CsGeB3O7 (Pna21) | rev-vdW-DF2 | cell volume 657.1 Å³ | number of formula units Z 4
AlGaIn2Sb4 (Pm) | PBEsol | cell volume 253.1 Å³ | number of formula units Z 1
WSc2C2 (P-3m1) | r2SCAN | cell volume 69.05 Å³ | number of formula units Z 1
InBe31AsTe31 (Cm) | r2SCAN | cell volume (128 atoms) 2930 Å³
GeSn2SiO8 (Pmmm) | LDA | cell volume (12 atoms) 119.9 Å³
GaAl5In2Te4S4 (Cm) | PET-OMAD-S+D3(BJ) (machine-learned potential) | cell volume 794.5 Å³ | number of formula units Z 2 | volume per atom 24.83 Å³
AlCoGe (P4/nmm) | MACE-MPA-0 (machine-learned potential) | cell volume 85.25 Å³ | number of atoms in the cell 6
Al2In2N3P (Cm) | PBEsol | cell volume 240.5 Å³ | number of formula units Z 2 | volume per atom 15.03 Å³
Sn2PtMg (Fm-3m) | r2SCAN | cell volume (16 atoms) 329.6 Å³
IrUSi3 (I4mm) | r2SCAN | cell volume 171.5 Å³ | number of atoms in the cell 10
Al4Sb3As (Amm2) | PET-OMAD-S (machine-learned potential) | cell volume (16 atoms) 440.0 Å³
PdHf2 (I4/mmm) | RPBE | cell volume 120.3 Å³ | number of atoms in the cell 6 | volume per atom 20.05 Å³